DFT results

AsPI6 [#146]
functional: DFT-LDA
volume of the conventional unit cell (hexagonal axes, Z = 3): 797.7 Å³
volume per atom: 33.24 Å³

UTcC2 [#62]
functional: DFT (PBEsol)
volume of the conventional unit cell (Z = 4): 189.1 Å³
volume per atom: 11.82 Å³

B20 nickel monosilicide
functional: PET-MAD-S 1.6 (machine-learned potential)
volume of the conventional unit cell (8 atoms): 89.36 Å³

ferroelectric sodium nitrite
functional: HSE06 hybrid DFT
volume of the conventional unit cell (Z = 2): 108.1 Å³

W [Im-3m]
functional: MACE-MPA-0 (machine-learned potential)
volume of the conventional unit cell (2 atoms): 32.00 Å³

lithium aluminium hydride (LiAlH4) [#82]
functional: r2SCAN+rVV10
volume of the conventional unit cell (12 atoms): 165.5 Å³

PbSiSb2 [R3m]
functional: PBE+D3(BJ)
volume of the conventional unit cell (hexagonal axes): 417.5 Å³
number of formula units Z: 3

AgGaAl2S5 [#4]
functional: HSE06 hybrid DFT
volume of the conventional unit cell: 392.0 Å³
number of atoms in the cell: 18

NaLiSb2F12 [#166]
functional: PET-MAD-S 1.6 (machine-learned potential)
volume of the conventional unit cell (hexagonal axes): 784.4 Å³
number of formula units Z: 3

sodium disulfate (Na2S2O7) [#2]
functional: r2SCAN meta-GGA
volume of the conventional unit cell: 279.0 Å³
number of formula units Z: 2

YbZnSbF [P4/nmm]
functional: r2SCAN meta-GGA
volume of the conventional unit cell: 151.6 Å³
number of formula units Z: 2
volume per atom: 18.95 Å³

zinc blende tin carbide
functional: DFT (PBEsol)
volume of the conventional unit cell (Z = 4): 127.6 Å³

Mg3MnH7 [#194]
functional: r2SCAN meta-GGA
volume of the conventional unit cell (22 atoms): 190.5 Å³

Ca6Bi3O [#36]
functional: r2SCAN+rVV10
volume of the conventional unit cell (Z = 4): 1319 Å³
volume per atom: 32.98 Å³

GeBi3SbTe7 [P3m1]
functional: rev-vdW-DF2
volume of the conventional unit cell (Z = 1): 395.9 Å³

CuGa3Sb2Se2 [#115]
functional: vdW-DF3-opt1
volume of the conventional unit cell: 201.2 Å³
number of formula units Z: 1

Ba2CuSi2O7 [#113]
functional: r2SCAN meta-GGA
volume of the conventional unit cell: 366.5 Å³
number of formula units Z: 2

Hf2InGe [#123]
functional: PET-OMat-S (machine-learned potential)
volume of the conventional unit cell: 80.77 Å³
number of atoms in the cell: 4

FeZr2Ga2 [#127]
functional: PET-OMat-S (machine-learned potential)
volume of the conventional unit cell: 175.3 Å³
number of atoms in the cell: 10

Cd5Hg3S8 [#156]
functional: r2SCAN+D3(BJ)-ATM+SOC
volume of the conventional unit cell: 403.6 Å³
number of formula units Z: 1

RbBaP [#194]
functional: r2SCAN+rVV10
volume of the conventional unit cell (6 atoms): 192.3 Å³

AlInGa2O6 [#146]
functional: DFT (PBEsol)
volume of the conventional unit cell (hexagonal axes): 302.2 Å³
number of formula units Z: 3

LaNiSi2 [#63]
functional: r2SCAN meta-GGA
volume of the conventional unit cell (Z = 4): 287.8 Å³

half-Heusler MnRhSb
functional: SevenNet-l3i5 (machine-learned potential)
volume of the conventional unit cell (Z = 4): 228.3 Å³